wolframite-type NiMoO4 (P2/c), Si substituting for O (next to 2 Mo and 1 Ni), 1 in 32 by r²SCAN (remark: not the ground state; doubtful: a label or description may not fit the structure that was computed) → average nearest-neighbor distance at the 3-coordinate dopant site 1.717 angstrom